Q: What does r2SCAN+rVV10 give for Pd5PtSe12 (C2/m)?
A: The energy above the hull (EAH) is 16 meV/atom, the cohesive energy of the solid is 3.70 eV per atom, the D(E_F) is 0.29 per eV per atom, the band value of the electronic specific heat coefficient is 12.2 mJ/(mol K²), the volumetric mass density is 7.31 g/cc and the heat of formation with spin-orbit effects included is -0.323 eV per atom.

Q: What does r2SCAN meta-GGA give for Zn28In (I-43m)?
A: The energy above the hull (EAH) is 68 meV/atom, the cohesive energy of the solid is 1.44 eV per atom, the D(E_F) is 0.26 per eV per atom, the band value of the electronic specific heat coefficient is 18.0 mJ/(mol K²) and the volumetric mass density is 7.48 g/cc.

Task: estimate the r2SCAN meta-GGA result for Sr2Co2P2N (C2/m).
Answer: energy above the hull (EAH) 98 meV/atom, cohesive energy of the solid 4.34 eV per atom, D(E_F) 0.23 per eV per atom, band value of the electronic specific heat coefficient 3.85 mJ/(mol K²) and volumetric mass density 5.03 g/cc

Q: What does r2SCAN meta-GGA give for Zr5Al (Cm)?
A: The energy above the hull (EAH) is 86 meV/atom, the cohesive energy of the solid is 5.46 eV per atom, the D(E_F) is 0.83 per eV per atom, the band value of the electronic specific heat coefficient is 11.76 mJ/(mol K²) and the volumetric mass density is 6.04 g/cc.

Task: estimate the r2SCAN meta-GGA result for Fe2Pd6Cu (Fmmm).
Answer: energy above the hull (EAH) 0.0 meV/atom, cohesive energy of the solid 4.37 eV per atom, D(E_F) 0.55 per eV per atom, band value of the electronic specific heat coefficient 11.70 mJ/(mol K²) and volumetric mass density 10.64 g/cc

Q: What does r2SCAN meta-GGA give for V3Ir4Zn (P4/mmm)?
A: The energy above the hull (EAH) is 25 meV/atom, the cohesive energy of the solid is 6.02 eV per atom, the D(E_F) is 0.62 per eV per atom, the band value of the electronic specific heat coefficient is 11.60 mJ/(mol K²), the volumetric mass density is 14.9 g/cc and the heat of formation with spin-orbit effects included is -0.512 eV per atom.

Task: estimate the r2SCAN meta-GGA result for Sr2PtGa10 (I4/mmm).
Answer: energy above the hull (EAH) 0.0 meV/atom, cohesive energy of the solid 3.42 eV per atom, D(E_F) 0.28 per eV per atom, band value of the electronic specific heat coefficient 8.5 mJ/(mol K²), volumetric mass density 6.82 g/cc and heat of formation with spin-orbit effects included -0.522 eV per atom

Q: What does r2SCAN meta-GGA give for VWCr14 (Cmmm)?
A: The energy above the hull (EAH) is 44 meV/atom, the cohesive energy of the solid is 3.81 eV per atom, the D(E_F) is 0.22 per eV per atom, the band value of the electronic specific heat coefficient is 8.3 mJ/(mol K²), the volumetric mass density is 7.62 g/cc and the heat of formation with spin-orbit effects included is 0.035 eV per atom.